{"compound": "Hf3Mo2C2N3", "space_group": "R3m", "method": "DFT-r2SCAN", "average DOS within approximately ±0.2 eV of the Fermi level [states/eV per atom]": 0.400}
{"compound": "BaHf(BO3)2", "space_group": "R-3", "system": "(01-12) surface", "method": "DFT-r2SCAN", "surface formation energy [J/m^2]": 0.81}
{"compound": "NbMnFe4", "space_group": "F-43m", "method": "DFT-r2SCAN", "Nb 4d partial density of states at the Fermi level per eV per Nb atom": 0.46, "Mn 3d partial density of states at the Fermi level per eV per Mn atom": 0.16, "Fe 3d partial density of states at the Fermi level per eV per Fe atom": 0.38}
{"compound": "B1 HoN", "system": "holes", "method": "r²SCAN with spin–orbit coupling", "remark": "The undoped crystal's own electrons and holes change the coefficient by 10 μV/K or more up to 10¹⁹ per cm³ at 600 K and up to 10²⁰ at 900 K, and the second set's often at heavier doping and lower temperature too. Those values, of which some even have their sign reversed, hang on the gap, and on giving electrons and holes the same relaxation time. r2SCAN usually makes a gap too narrow. In the DFT code and without spin-orbit coupling, HSE06 gives these bands a gap of 0.89 eV", "maximum power factor divided by relaxation time at room temperature [×10¹⁰ W/(m K² s)]": 12, "maximum power factor divided by relaxation time at 600 K [×10¹⁰ W/(m K² s)]": 49, "maximum power factor divided by relaxation time at 900 K [×10¹⁰ W/(m K² s)]": 110}